SrCaPbSnO6 [Pc] was studied in r²SCAN, where its mean distance from Sr to its 8 nearest neighbours equals 2.664 Å and its mean distance from Ca to its 8 nearest neighbours equals 2.574 Å.